Calculated properties

Cu, at a pressure of 3 GPa / DFT (PBEsol) / mean linear expansion coefficient α at 300 K 12.84 10⁻⁶/K / average Grüneisen parameter at 300 K 1.974 / constant-pressure heat capacity (Cp) at 300 K 24.07 J/(mol K) / S_298.15 30.62 J/(mol K) [experiment: Cu (Fm-3m) at ambient pressure: linear thermal expansion coefficient = 17 10⁻⁶/K (annealed), Grüneisen parameter = 1.96 (derived from expansion, compressibility and heat capacity), standard entropy = 33.2 J/(mol K) (298 K); Cu (fcc, Fm-3m) at ambient pressure: heat capacity = 24.5 J/(mol K) (293 K)]